DFT results

hexagonal MnTa4S8 in P6_3/mmc by DFT (r2SCAN) -> Cv (T = 50 K) 57 J/(mol K), Cv (T = 100 K) 142 J/(mol K), Cv (T = 200 K) 247 J/(mol K), Cv (T = 298 K) 285 J/(mol K), Cv (T = 600 K) 313 J/(mol K), Cv (T = 1000 K) 320 J/(mol K)
Sr16Ti12O39 in P1 by r²SCAN+U -> E_above_hull 5 meV/atom, DOS(E_F) 0.06 per eV per atom, unrenormalised electronic heat capacity coefficient 9.4 mJ/(mol K²), density ρ 4.99 g/cm3
cubic AgFeCr4Se8 in F-43m by DFT (r2SCAN) -> Cv (T = 50 K) 95 J/(mol K), Cv (T = 100 K) 217 J/(mol K), Cv (T = 200 K) 304 J/(mol K), Cv (T = 298 K) 328 J/(mol K), Cv (T = 600 K) 343 J/(mol K), Cv (T = 1000 K) 347 J/(mol K)
rock-salt lithium chloride (LiCl) by DFT (LDA) -> mean linear expansion coefficient α at room temperature 35.77 ppm/K, average Grüneisen parameter at room temperature 1.797, constant-pressure heat capacity at room temperature 47.98 J/(mol K), S(298.15 K) 54.56 J/(mol K) [observed: linear thermal expansion coefficient 43.8 10⁻⁶/K (293 K), Grüneisen parameter 1.81 (NaCl structure, from thermal data), heat capacity 50 J/(mol K) (298 K), standard entropy 59.33 J/(mol K) (298.15 K)]
monoclinic TiTa2Te6 in C2/m by r²SCAN+rVV10 -> E_above_hull 30 meV/atom, cohesive energy per atom 4.60 eV per atom, DOS(E_F) 0.61 per eV per atom, unrenormalised electronic heat capacity coefficient 12.87 mJ/(mol K²), density ρ 7.81 g/cm3, formation enthalpy with spin-orbit coupling -0.529 eV per atom
HfFeIrIn in F-43m by PBEsol+DMFT -> Sommerfeld coefficient γ 2.764 mJ/(mol K²)
hexagonal Y10Ga3Te3 in P-62m by DFT (r2SCAN) -> E_above_hull 36 meV/atom, cohesive energy per atom 4.42 eV per atom, DOS(E_F) 0.59 per eV per atom, unrenormalised electronic heat capacity coefficient 22.1 mJ/(mol K²), density ρ 5.75 g/cm3, formation enthalpy with spin-orbit coupling -0.883 eV per atom
orthorhombic V3Pt5 in Cmmm by PBEsol+DMFT -> Sommerfeld coefficient γ 26.744 mJ/(mol K²)
monoclinic Rb2TlSb2 in C2/m by r²SCAN+rVV10 -> E_above_hull 44 meV/atom, cohesive energy per atom 2.34 eV per atom, DOS(E_F) 0.46 per eV per atom, unrenormalised electronic heat capacity coefficient 5.45 mJ/(mol K²), density ρ 5.38 g/cm3, formation enthalpy with spin-orbit coupling -0.427 eV per atom
tetragonal YScMg6 in P4/mmm by DFT (r2SCAN) -> E_above_hull 5 meV/atom, cohesive energy per atom 2.36 eV per atom, DOS(E_F) 0.49 per eV per atom, unrenormalised electronic heat capacity coefficient 9.28 mJ/(mol K²), density ρ 2.47 g/cm3
C15 TiCo2 in Fd-3m by PBEsol+DMFT -> Sommerfeld coefficient γ 15.099 mJ/(mol K²)
Ta2Cr3Si in R-3m by DFT (r2SCAN) -> E_above_hull 41 meV/atom, cohesive energy per atom 5.44 eV per atom, DOS(E_F) 0.33 per eV per atom, unrenormalised electronic heat capacity coefficient 4.62 mJ/(mol K²), density ρ 11.12 g/cm3, formation enthalpy with spin-orbit coupling -0.269 eV per atom
orthorhombic ZrNiIr in Imma by DFT (r2SCAN) -> E_above_hull 42 meV/atom, cohesive energy per atom 6.49 eV per atom, DOS(E_F) 1.05 per eV per atom, unrenormalised electronic heat capacity coefficient 7.41 mJ/(mol K²), density ρ 12.43 g/cm3, formation enthalpy with spin-orbit coupling -0.678 eV per atom
orthorhombic Ca3Ga5 in Cmcm by r²SCAN, quasi-harmonic to first order, at constant pressure, with the electrons' part, if any -> C_p(300 K) from r2SCAN 196.8 J/(mol K)
orthorhombic Mo2Si3C5 in Imm2 by PBEsol+DMFT -> Sommerfeld coefficient γ 11.08 mJ/(mol K²)
Au3GaSn in P21/m by DFT (r2SCAN) -> E_above_hull 44 meV/atom, cohesive energy per atom 3.37 eV per atom, DOS(E_F) 0.34 per eV per atom, unrenormalised electronic heat capacity coefficient 3.95 mJ/(mol K²), density ρ 12.77 g/cm3, formation enthalpy with spin-orbit coupling -0.104 eV per atom
orthorhombic Lu2Ni2GaGe3 in Amm2 by r²SCAN, harmonic, at constant volume -> r2SCAN harmonic phonon heat capacity at 298 K 188.8 J/(mol K)
tetragonal TiTaMo in I4mm, double counting: fixed, bands: r2scan, kelvin: 600 by r²SCAN+DMFT at 600 K with a fixed double counting -> spectral weight on magnetic ions normalised to the total at the poorer edge of the DMFT energy gap, assigned 0 if there is no gap or a broad band sets it 0.00 %, electronic heat capacity coefficient by DMFT 10.14 mJ/(mol K²)
orthorhombic V2MoSi in Ama2 by PBEsol+DMFT -> Sommerfeld coefficient γ 6.356 mJ/(mol K²)
BaAgBi2 in P4/nmm by r²SCAN+rVV10 -> E_above_hull 80 meV/atom, cohesive energy per atom 3.16 eV per atom, DOS(E_F) 0.60 per eV per atom, unrenormalised electronic heat capacity coefficient 5.64 mJ/(mol K²), density ρ 8.60 g/cm3, formation enthalpy with spin-orbit coupling -0.577 eV per atom
Ge4SbPTe4 in R3m, temperature: 300 by self-consistent phonons (a learned potential corrected by r²SCAN+rVV10, on DFT's structure as the potential relaxed it when warm) -> SCPH vibrational entropy S_vib at room temperature (r2SCAN-corrected potential) 426 J/(mol K), minimum T with no imaginary phonon modes (SCPH + r²SCAN-corrected MLIP) 0.0 K
tetragonal ScRu2Ga in P4/mmm by DFT (r2SCAN) -> E_above_hull 50 meV/atom, cohesive energy per atom 5.33 eV per atom, DOS(E_F) 0.86 per eV per atom, unrenormalised electronic heat capacity coefficient 8.08 mJ/(mol K²), density ρ 8.79 g/cm3
orthorhombic Sr7Al4Si9 in Fmm2 by DFT (r2SCAN) -> E_above_hull 22 meV/atom, cohesive energy per atom 3.89 eV per atom, DOS(E_F) 0.32 per eV per atom, unrenormalised electronic heat capacity coefficient 15.2 mJ/(mol K²), density ρ 3.21 g/cm3
tetragonal Y2In2Al in P4/mbm by DFT (r2SCAN) -> E_above_hull 78 meV/atom, cohesive energy per atom 3.86 eV per atom, DOS(E_F) 0.44 per eV per atom, unrenormalised electronic heat capacity coefficient 5.15 mJ/(mol K²), density ρ 5.70 g/cm3
anti-Ruddlesden–Popper Ca4As2O in I4/mmm by DFT (PBEsol) -> S(298.15 K) 228.76 J/(mol K)
hexagonal Nb4GeSiN2 in P-6m2 by PBEsol+DMFT -> Sommerfeld coefficient γ 9.160 mJ/(mol K²)
monoclinic Pd2Cu2Zn3 in C2/m by DFT (r2SCAN) -> E_above_hull 42 meV/atom, cohesive energy per atom 3.25 eV per atom, DOS(E_F) 0.26 per eV per atom, unrenormalised electronic heat capacity coefficient 4.27 mJ/(mol K²), density ρ 9.59 g/cm3
orthorhombic CaSc5Pt6 in Cmmm by DFT (r2SCAN) -> E_above_hull 27 meV/atom, cohesive energy per atom 5.93 eV per atom, DOS(E_F) 0.50 per eV per atom, unrenormalised electronic heat capacity coefficient 14.3 mJ/(mol K²), density ρ 10.93 g/cm3, formation enthalpy with spin-orbit coupling -1.208 eV per atom
Cu2ZnSiTe3S in Cm by DFT (r2SCAN) -> Cv (T = 50 K) 71.2 J/(mol K), Cv (T = 100 K) 130.4 J/(mol K), Cv (T = 200 K) 173.6 J/(mol K), Cv (T = 298 K) 186.4 J/(mol K), Cv (T = 600 K) 196.0 J/(mol K), Cv (T = 1000 K) 198.4 J/(mol K)
monoclinic La2Sc3Pt4 in P2_1/c by DFT (r2SCAN) -> E_above_hull 0.0 meV/atom, cohesive energy per atom 5.96 eV per atom, DOS(E_F) 0.78 per eV per atom, unrenormalised electronic heat capacity coefficient 16.56 mJ/(mol K²), density ρ 10.02 g/cm3, formation enthalpy with spin-orbit coupling -1.202 eV per atom
cubic MgSc6C2O6 in Fm-3m by a learned potential, quasi-harmonic to first order, at constant pressure, on a structure that the potential relaxed and DFT didn't -> C_p at room temperature (MLIP) 290 J/(mol K)
rhombohedral Zr2Ti3Cu2 in R3m by DFT (r2SCAN) -> E_above_hull 75 meV/atom, cohesive energy per atom 4.78 eV per atom, DOS(E_F) 0.67 per eV per atom, unrenormalised electronic heat capacity coefficient 10.99 mJ/(mol K²), density ρ 6.20 g/cm3